Simulation summary

SnBi intermetallic (Cmce) was studied in GGA-PBE, where its volume of the conventional unit cell (Z = 8) equals 483.8 Å³. Within r2SCAN+rVV10, Ba3Ag2Sb4 (C2/m) is found to have a volume of the unit cell of 591.3 Å³ and a number of atoms in the cell of 18. Within PET-MAD-S 1.6 (machine-learned potential), the zirconium titanium platinum silicide Zr2TiPtSi4 (Pm) is found to have a unit cell volume (8 atoms) of 134.4 Å³. Within GGA-PBEsol, SnGe3S4 (Cm) is found to have a volume of the unit cell (16 atoms) of 327.4 Å³ and a volume per atom of 20.46 Å³. Within GGA-PBE, the copper zirconium selenide CuZr4Se8 (F-43m) is found to have a cell volume (52 atoms) of 1297 Å³. famatinite Ga3AlAs4 was studied in rev-vdW-DF2, where its unit cell volume equals 380.0 Å³ and its number of formula units Z equals 2. the strontium palladium arsenide Sr3Pd4As4 (Immm) was studied in r²SCAN, where its cell volume (22 atoms) equals 478.7 Å³. W2SeS3 (P63/mmc) was studied in r2SCAN+rVV10, where its cell volume V (24 atoms) equals 450.5 Å³. Within GGA-PBE, the scandium zirconium oxide Sc4Zr3O12 (R3) is found to have a unit-cell volume (hexagonal axes) of 676.0 Å³ and a number of atoms in the cell of 57. Within r2SCAN+rVV10, the potassium aluminum antimonide KAlSb4 (Pnma) is found to have a unit-cell volume (24 atoms) of 787.7 Å³ and a volume per atom of 32.82 Å³. Within r²SCAN, the cesium copper hafnium sulfide CsCuHfS3 (P21/m) is found to have a unit cell volume of 297.0 Å³ and a number of formula units Z of 2. InGaAlSb3 (P3m1) was studied in GGA-PBE, where its volume of the conventional unit cell equals 193.4 Å³, its number of atoms in the cell equals 6 and its volume per atom equals 32.24 Å³. Within GGA-PBEsol, Ca2Mg4SbBi3 (P3m1) is found to have a unit cell volume (Z = 1) of 290.6 Å³. Li7Ti16N24 (Cmmm) was studied in r²SCAN, where its volume of the conventional unit cell equals 890.2 Å³ and its number of atoms in the cell equals 94. BaSrYTaO6 (P42/n) was studied in r²SCAN, where its volume of the unit cell (Z = 4) equals 584.8 Å³. the actinium gallium germanide AcGaGe (I41md) was studied in r²SCAN, where its unit cell volume equals 308.0 Å³, its number of formula units Z equals 4 and its volume per atom equals 25.67 Å³. Within GGA-PBEsol, In (R-3m) is found to have a volume of the conventional unit cell (hexagonal axes, 36 atoms) of 1157 Å³. Within HSE06+D3, TeO2 (C2/c) is found to have a cell volume V (Z = 4) of 181.0 Å³. Cr3Pt5 intermetallic (P4/mmm) was studied in r²SCAN, where its unit cell volume (8 atoms) equals 118.4 Å³. the beryllium iridium zinc oxide Be2IrZnO6 (R-3) was studied in r²SCAN, where its cell volume V (hexagonal axes) equals 284.2 Å³ and its number of atoms in the cell equals 30. Rh2Zn2Al7 intermetallic (C2/m) was studied in r²SCAN, where its unit cell volume (Z = 2) equals 326.7 Å³. In4SeS (P3m1) was studied in rev-vdW-DF2, where its cell volume equals 317.4 Å³ and its number of formula units Z equals 2. the manganese cobalt tin arsenide Mn3Co6Sn2As (Immm) was studied in r²SCAN, where its volume of the unit cell (24 atoms) equals 304.1 Å³. Within r2SCAN+rVV10, CsLi2ICl2 (P21/m) is found to have a conventional cell volume (Z = 2) of 359.5 Å³ and a volume per atom of 29.96 Å³. NaTe (Pbam) was studied in r2SCAN+rVV10, where its volume of the unit cell (8 atoms) equals 225.7 Å³. Within PET-OMAD-S (machine-learned potential), Na2In2SeS3 (Cm) is found to have a unit cell volume of 344.4 Å³ and a number of atoms in the cell of 16. Within r2SCAN+D4, Mg3ZnS2Te2 (Pmm2) is found to have a volume of the unit cell of 211.8 Å³, a number of formula units Z of 1 and a volume per atom of 26.47 Å³. Within MACE-MPA-0 (machine-learned potential), the hafnium zirconium titanium oxide HfZrTi2O8 (I-4) is found to have a unit cell volume (24 atoms) of 265.1 Å³. Within r²SCAN, La3Pd2Au9 intermetallic (Immm) is found to have a cell volume (Z = 2) of 598.4 Å³. V7Co intermetallic (I4/mmm) was studied in vdW-DF2, where its cell volume equals 216.7 Å³ and its number of formula units Z equals 2. Within MACE-MPA-0 (machine-learned potential), Sn2GeCSi4O16 (C2) is found to have a conventional cell volume (Z = 2) of 718.0 Å³. Within r²SCAN, FePO (P21/c) is found to have a unit cell volume (12 atoms) of 131.4 Å³.